{"compound": "InAu2PbSn2", "space_group": "No. 160", "method": "LDA", "volume of the unit cell (hexagonal axes) [Å³]": 443.7, "number of atoms in the cell": 18}
{"compound": "Tc6RuRh", "space_group": "P-6m2", "method": "r2SCAN", "unit-cell volume (Z = 1) [Å³]": 112.2, "volume per atom [Å³]": 14.02}
{"compound": "TiV3MoAs4", "space_group": "No. 8", "method": "PBEsol", "unit cell volume (18 atoms) [Å³]": 282.6}
{"compound": "YTi3B8", "space_group": "No. 191", "method": "PBEsol", "volume of the conventional unit cell [Å³]": 110.9, "number of formula units Z": 1}
{"compound": "Ba2SrZr2PbO9", "space_group": "No. 164", "method": "HSE06", "cell volume V (15 atoms) [Å³]": 221.8, "volume per atom [Å³]": 14.79}
{"compound": "YWN3", "space_group": "No. 11", "method": "SevenNet-l3i5 (machine-learned potential)", "unit cell volume [Å³]": 154.8, "number of atoms in the cell": 10, "volume per atom [Å³]": 15.48}
{"compound": "HfTi2Sb", "space_group": "No. 63", "method": "r2SCAN+D3(BJ)-ATM", "volume of the unit cell (16 atoms) [Å³]": 308.2}
{"compound": "Ca2MoInN", "space_group": "No. 123", "method": "r2SCAN", "conventional cell volume [Å³]": 101.4, "number of formula units Z": 1}
{"compound": "VNbO4", "space_group": "Cmmm", "method": "SevenNet-0 (machine-learned potential)", "cell volume V [Å³]": 140.6, "number of atoms in the cell": 12}
{"compound": "rock-salt barium oxide", "method": "AFQMC", "unit cell volume (8 atoms) [Å³]": 169.6}
{"compound": "tetragonal TiRh", "method": "revTPSS", "unit-cell volume (2 atoms) [Å³]": 29.01, "volume per atom [Å³]": 14.50}
{"compound": "In4PAs2Sb", "space_group": "No. 160", "method": "r2SCAN+D4", "cell volume V (hexagonal axes) [Å³]": 698.6, "number of formula units Z": 3}